DFT results

With r2SCAN, we obtain for a single tantalum impurity atom in V₄SiC₂ in Cmcm an enthalpy of dissolution per Ta atom of -0.85 eV, a Ta dissolution enthalpy under solute-saturated conditions of -0.28 eV and a change in crystal volume on incorporating a single tantalum impurity of 4.3 Å3.